tetragonal Cs2NaSbSe4 [I-42m, No. 121] / vdW-DF3-opt1 / volume of the unit cell (Z = 2) 538.7 Å³
tetragonal RbAlSi [P4/nmm, No. 129] / r2SCAN+rVV10 / volume of the unit cell 157.6 Å³ / number of atoms in the cell 6 / volume per atom 26.26 Å³
α-dilanthanum trisulfide / r2SCAN / unit-cell volume (20 atoms) 505.4 Å³ / volume per atom 25.27 Å³
Sr2CoH5 [I4mm] / PBEsol / conventional cell volume (Z = 2) 199.1 Å³
Cu2Co2TeO6 [C2/m] / PET-OMat-S (machine-learned potential) / conventional cell volume (Z = 2) 257.7 Å³ / volume per atom 11.71 Å³
cubic MgY2In [Fm-3m, No. 225] / r2SCAN / unit-cell volume 424.8 Å³ / number of formula units Z 4
Ti2GeSi3 [Pmm2] / r2SCAN+SOC / volume of the unit cell 86.75 Å³ / number of atoms in the cell 6
BePbAs2 [R3m] / LDA / conventional cell volume (hexagonal axes) 273.5 Å³ / number of atoms in the cell 12 / volume per atom 22.80 Å³